r2SCAN gives Mn2NiSn3 (space group Cmmm) a calculated SOC-corrected band gap of 0.00 eV. r2SCAN with HSE06 band edges gives an oxygen vacancy in Ba₃In₄O₉ (space group R32) (site 9d at 0.46 0 0) (remark: further charges may be stable; The perfect crystal gains by a distortion that a defect or a carrier set off in another calculation, so it is probably unstable at 0 K, and these numbers are for the undistorted form) a number of unpaired spins in charge state +2 of 0.00, a number of unpaired spins in charge state +1 of 1 and a number of unpaired spins in charge state 0 of 0.00. HSE06 gives CaMgSn2O6 (space group P4/mmm) a calculated bandgap of 3.2 eV. r2SCAN+U gives F₆FeGa (space group R3̄) an average QTAIM charge of Fe of 2.20 e, an average QTAIM charge of Ga of 2.24 e and an average QTAIM charge of F of -0.74 e.